Computed values

| crystal | symmetry | method | remark | magnetic moment per formula unit [μB] |
|---|---|---|---|---|
| B2 CoFe | #221 | DFT (PBE) | - | 4.55 |
| TiGeSe | #129 | r2SCAN meta-GGA | - | 0.00 |
| LiPrNiSn | #216 | r2SCAN meta-GGA | 4f moments left out | 0.00 |
| Ti3Fe4Zn | #229 | r2SCAN meta-GGA | - | 4.18 |
| Ir3Ga4Ge3 | #229 | r2SCAN meta-GGA | - | 0.00 |
| Li5AuN2 | #12 | r2SCAN meta-GGA | - | 0.00 |
| Mg3Ni20Si6 | #225 | r2SCAN meta-GGA | - | 0.00 |
| SrPbHfRuO6 | #47 | DFT (PBE) | doubtful; another spin order may be lower | 1.95 |
| Li2Mg2Hf3B10 | #156 | r2SCAN meta-GGA | - | 0.00 |
| Ta3PoI5 | #2 | r2SCAN+rVV10 | - | 0.00 |
| RbLiCeO3 | #63 | r2SCAN meta-GGA | - | 0.00 |
| Ba5O(O2)3(OH)2 | P1 | r2SCAN meta-GGA | - | 0.00 |
| MnZn4Cd2 | I4/mmm | PBEsol+SOC | not the ground state | 2.18 |
| CaFeVO5 | #15 | r2SCAN meta-GGA | - | 0.00 |
| Ba2Ta2O7 | #63 | r2SCAN+rVV10 | - | 0.00 |
| ScRh6SiAs3 | P-6m2 | r2SCAN meta-GGA | - | 0.00 |
| MgTi3Co4 | #166 | DFT-LDA | - | 1.06 |
| Cu4NiSi2S7 | #1 | r2SCAN meta-GGA | - | 0.00 |
| TiGeNOF9 | P213 | r2SCAN meta-GGA | - | 0.00 |
| CdCN2 | R-3m | r2SCAN+D4 | - | 0.00 |
| VPdSi | #62 | r2SCAN meta-GGA | - | 0.00 |
| YIn3Cl6 | #146 | DFT (PBE) | - | 0.00 |
| spinel cadmium chromium sulfide | #227 | PBE+U | - | 6.00 |
| NpNiB4 | #139 | r2SCAN meta-GGA | the magnetic order is undecided | 3.64 |
| NdNiB | #129 | r2SCAN meta-GGA | 4f moments left out | 0.00 |
| Li2PbO2 | C2/m | r2SCAN meta-GGA | - | 0.00 |
| Ba3AgGa | C2/m | r2SCAN meta-GGA | - | 0.29 |
| LiFeSn2O6 | #15 | TASK | not the ground state | 5.0 |
| Ag2SrGeS4 | #121 | r2SCAN+rVV10 | - | 0.00 |
| Ca2PuBr6 | #148 | r2SCAN+rVV10 | - | 6.00 |
| CrMn2Ni | Fm-3m | DFT (PBEsol) | doubtful; another spin order may be lower | 4.09 |
| BaPb2F6 | #189 | PBE0 | - | 0.00 |